DFT results

Within r2SCAN meta-GGA, Na2AgSbI6 (R3) is found to have a cell volume V (hexagonal axes, Z = 3) of 1122 Å³ and a volume per atom of 37.39 Å³. rock-salt PbSe (Fm-3m) was studied in GGA-PBE, where its unit-cell volume (Z = 4) equals 240.0 Å³. Within r2SCAN meta-GGA, the yttrium molybdenum carbide Y₃MoC₃ (Cmcm, #63) is found to have a volume of the unit cell of 481.9 Å³, a number of formula units Z of 4 and a volume per atom of 17.21 Å³. intermetallic Ru₂PtNi (P4mm, #99) was studied in GGA-PBE, where its unit cell volume (Z = 1) equals 54.28 Å³. Within rVV10, ZnGeSe₃ (R3̄, #148) is found to have a unit cell volume (hexagonal axes, Z = 6) of 710.8 Å³. CuMn₄AsTe₃ (P222₁, #17) was studied in r2SCAN+rVV10, where its unit cell volume equals 439.6 Å³, its number of formula units Z equals 2 and its volume per atom equals 24.42 Å³. Within rev-vdW-DF2, the bismuth indium selenide BiInSe₃ (R3m, #160) is found to have a volume of the conventional unit cell (hexagonal axes) of 409.1 Å³ and a number of formula units Z of 3. Within HISS, intermetallic V₆Pd₂CuAu (Amm2, #38) is found to have a unit cell volume of 272.4 Å³ and a number of atoms in the cell of 20. M'-LuTaO₄ (P2/c, #13) was studied in MACE-MPA-0 (machine-learned potential) (remark: doubtful: it relaxed to a cell whose proportions differ from the given one's by over 8%), where its unit cell volume (Z = 2) equals 151.5 Å³ and its volume per atom equals 12.63 Å³. Sr₂ZnSn₂OS₆ (P4̄2₁m, #113) was studied in B3LYP, where its volume of the unit cell equals 629.8 Å³, its number of atoms in the cell equals 24 and its volume per atom equals 26.24 Å³. Nb₆CN₅ (R32, #155) was studied in DFT-LDA, where its conventional cell volume (hexagonal axes, 36 atoms) equals 382.6 Å³. Within r2SCAN meta-GGA, the strontium platinum boride SrPt₂B₂ (Fddd, #70) is found to have a cell volume (40 atoms) of 646.0 Å³ and a volume per atom of 16.15 Å³. In₄GaN₃As₂ (R3m, #160) was studied in GGA-PBE, where its unit cell volume (hexagonal axes) equals 596.2 Å³ and its number of formula units Z equals 3. InGa5O3N4 (P63/mmc) was studied in HSE06 hybrid DFT, where its unit cell volume (26 atoms) equals 298.5 Å³ and its volume per atom equals 11.48 Å³. the scandium gallium oxide ScGaO₃ (R3c, #161) was studied in r2SCAN meta-GGA, where its volume of the unit cell (hexagonal axes) equals 318.0 Å³ and its number of formula units Z equals 6. the indium aluminum carbide InAl₂C (R3̄m, #166) was studied in GGA-PBEsol, where its unit-cell volume (hexagonal axes) equals 190.0 Å³ and its number of atoms in the cell equals 12. InGaP2 (P3m1) was studied in GGA-PBEsol, where its unit cell volume equals 90.91 Å³ and its number of formula units Z equals 1. PtNiGeSi (Pmn2₁, #31) was studied in PET-OMat-S (machine-learned potential), where its unit cell volume (Z = 2) equals 116.6 Å³. NiFe5O8 (P2/m) was studied in r2SCAN+U, where its volume of the conventional unit cell (Z = 1) equals 151.3 Å³. intermetallic TaW (Cmmm, #65) was studied in GGA-PBE, where its cell volume V (Z = 2) equals 68.05 Å³. the cobalt chromium zirconium oxide CoCrZrO₅ (P2₁/c, #14) was studied in r2SCAN+U, where its unit cell volume equals 329.9 Å³ and its number of formula units Z equals 4. Within DFT-LDA, Na2LiSbSe4 (I-4) (remark: doubtful: it relaxed to a cell whose proportions differ from the given one's by over 8%) is found to have a unit-cell volume of 412.5 Å³ and a number of atoms in the cell of 16. Within MACE-MPA-0 (machine-learned potential), intermetallic Ni₃Cd₂Ga (P4/mmm, #123) is found to have a unit cell volume (Z = 1) of 86.23 Å³. the lithium praseodymium germanide LiPrGe (P6̄2m, #189) was studied in r2SCAN meta-GGA, where its conventional cell volume equals 206.5 Å³ and its number of formula units Z equals 3. Within HSEsol, intermetallic IrRhPt₄Al₈ (P2/m, #10) is found to have a volume of the unit cell (Z = 1) of 207.1 Å³. Within PW91, the titanium germanide TiGe (F4̄3m, #216) is found to have a unit-cell volume (Z = 4) of 200.1 Å³ and a volume per atom of 25.01 Å³. Cd₅S₂Se₂Te (P1, #1) was studied in r2SCAN meta-GGA, where its unit cell volume (20 atoms) equals 465.0 Å³ and its volume per atom equals 23.25 Å³. Within HSE06 hybrid DFT, intermetallic Y₂PdSn (Amm2, #38) is found to have a volume of the unit cell of 201.4 Å³ and a number of formula units Z of 2. Within r2SCAN+D4, I7Cl (P1) is found to have a unit-cell volume (8 atoms) of 355.6 Å³. Within r2SCAN+rVV10, elpasolite K₂NaCoF₆ is found to have a unit cell volume of 520.4 Å³ and a number of atoms in the cell of 40. NaNCO (R3m, #160) was studied in GGA-PBE, where its unit-cell volume (hexagonal axes, 12 atoms) equals 177.6 Å³. CoIrGeSi (Pmn2₁, #31) was studied in MACE-MPA-0 (machine-learned potential), where its volume of the conventional unit cell equals 112.0 Å³, its number of atoms in the cell equals 8 and its volume per atom equals 14.00 Å³.